First-principles data

Q: What does DFT-r2SCAN give for tetragonal intermetallic Ce2Ni3AuSn4 (space group P-4m2)?
A: The unit-cell volume is 208.2 Å³ and the number of atoms in the cell is 10.

Q: What does DFT-r2SCAN give for rhombohedral Al3In2P4Sb (space group R3m)?
A: The unit-cell volume (hexagonal axes, 30 atoms) is 726.8 Å³.

Q: What does PET-MAD-S 1.6 (machine-learned potential) give for orthorhombic ScMgNO (space group Pbcm)?
A: The unit-cell volume is 196.4 Å³ and the number of atoms in the cell is 16.

Q: What does DFT-HSE06 give for rhombohedral AlGa4P2As3 (space group R3m)?
A: The unit-cell volume (hexagonal axes) is 657.2 Å³ and the number of formula units Z is 3.

Task: estimate the DFT-r2SCAN result for monoclinic rubidium plutonium oxide (Rb5PuO6) (space group C2/m).
Answer: unit-cell volume (Z = 2) 487.4 Å³ and volume per atom 20.31 Å³

Q: What does HISS give for monoclinic intermetallic ZrSc2Fe3Pt6 (space group C2/m)?
A: The unit-cell volume is 376.9 Å³ and the number of formula units Z is 2.

Task: estimate the DFT-r2SCAN result for rhombohedral Hg2Cd3SeTe4 (space group R3m).
Answer: unit-cell volume (hexagonal axes, 30 atoms) 1021 Å³

Task: estimate the DFT-r2SCAN result for orthorhombic intermetallic Mn4Co3Ni (space group Amm2) (remark: doubtful: a missing or small moment may come from starting with too little spin, or none).
Answer: unit-cell volume (16 atoms) 163.2 Å³ and volume per atom 10.20 Å³

Task: estimate the SevenNet-0 (machine-learned potential) result for trigonal magnesium zinc oxide (MgZnO2) (space group P3m1).
Answer: unit-cell volume 98.51 Å³ and number of formula units Z 2

Q: What does optB86b-vdW give for monoclinic Li2SO4·H2O (space group P21)?
A: The unit-cell volume (20 atoms) is 205.4 Å³.

Q: What does PET-OMat-S (machine-learned potential) give for monoclinic ZnBe2MgSeS3 (space group Cm)?
A: The unit-cell volume is 297.7 Å³, the number of atoms in the cell is 16 and the volume per atom is 18.61 Å³.

Q: What does r2SCAN+D3(BJ) give for rhombohedral niobium disulphide (space group R-3m)?
A: The unit-cell volume (hexagonal axes, Z = 3) is 178.3 Å³.

Q: What does PET-OMAD-S (machine-learned potential) give for cubic lanthanum palladium antimonide (LaPdSb) (space group F-43m)?
A: The unit-cell volume is 310.1 Å³, the number of atoms in the cell is 12 and the volume per atom is 25.85 Å³.

Q: What does DFT-r2SCAN give for cubic intermetallic Y2RuPd (space group Fm-3m)?
A: The unit-cell volume (16 atoms) is 325.8 Å³ and the volume per atom is 20.36 Å³.

Task: estimate the DFT-PBEsol result for cubic calcium silver boride (Ca2Ag6B) (space group Fm-3m).
Answer: unit-cell volume 658.1 Å³ and number of atoms in the cell 36

Q: What does DFT-PBEsol give for rock salt scandium mononitride (space group Fm-3m)?
A: The unit-cell volume is 88.99 Å³ and the number of atoms in the cell is 8.

Q: What does DFT-r2SCAN give for La3Ni2N6 (space group I4/mmm)?
A: The unit-cell volume is 293.0 Å³, the number of atoms in the cell is 22 and the volume per atom is 13.32 Å³.

Q: What does vdW-DF-cx give for Sc2S (space group P-3m1)?
A: The unit-cell volume is 60.69 Å³, the number of formula units Z is 1 and the volume per atom is 20.23 Å³.

Q: What does PET-OMAD-S (machine-learned potential) give for orthorhombic yttrium platinum germanide (YPt4Ge) (space group Pmma)?
A: The unit-cell volume (Z = 2) is 203.4 Å³ and the volume per atom is 16.95 Å³.

Q: What does DFT-HSE06 give for orthorhombic thallium copper zirconium selenide (TlCuZrSe3) (space group Cmcm)?
A: The unit-cell volume (24 atoms) is 582.7 Å³ and the volume per atom is 24.28 Å³.

Task: estimate the MACE-MPA-0 (machine-learned potential) result for FeCoPtNi (space group Pmmm).
Answer: unit-cell volume (4 atoms) 50.42 Å³ and volume per atom 12.61 Å³

Task: estimate the DFT-r2SCAN result for BaGaAlS4 (space group P4/nbm).
Answer: unit-cell volume 363.4 Å³, number of atoms in the cell 14 and volume per atom 25.96 Å³

Task: estimate the r2SCAN+U result for cubic rubidium lead neptunium oxide (Rb4PbNp3O12) (space group Im-3m).
Answer: unit-cell volume 664.4 Å³ and number of atoms in the cell 40

Q: What does rVV10 give for monoclinic Mo2W2SeTe7 (space group Pm)?
A: The unit-cell volume is 315.1 Å³ and the number of formula units Z is 1.

Q: What does DFT-r2SCAN give for Na5NbO5 (space group C2/c)?
A: The unit-cell volume (Z = 4) is 610.7 Å³ and the volume per atom is 13.88 Å³.

Q: What does DFT (LDA) give for orthorhombic Y4AsBi3 (space group Cmmm)?
A: The unit-cell volume is 442.1 Å³ and the number of formula units Z is 2.

Q: What does r2SCAN+rVV10 give for rhombohedral actinium magnesium antimonide (AcMg3Sb3) (space group R-3)?
A: The unit-cell volume (hexagonal axes, 42 atoms) is 1352 Å³.

Q: What does DFT-r2SCAN give for monoclinic copper mercury indium selenide (Cu2HgIn2Se5) (space group Cm)?
A: The unit-cell volume (Z = 2) is 510.4 Å³.

Task: estimate the DFT-PBEsol result for CoPtSi2 (space group Pmn21).
Answer: unit-cell volume (8 atoms) 105.4 Å³

Task: estimate the SOGGA result for rhombohedral AlIn6As6P (space group R3m).
Answer: unit-cell volume (hexagonal axes, Z = 3) 1123 Å³ and volume per atom 26.74 Å³

Task: estimate the vdW-DF2 result for monoclinic zinc carbide (Zn2C3) (space group C2/m) (remark: doubtful: this method may have relaxed the cell to another structure than the given one).
Answer: unit-cell volume (10 atoms) 127.5 Å³

Q: What does PET-OMAD-S (machine-learned potential) give for wurtzite-derived magnesium germanium nitride?
A: The unit-cell volume (Z = 4) is 188.7 Å³ and the volume per atom is 11.79 Å³.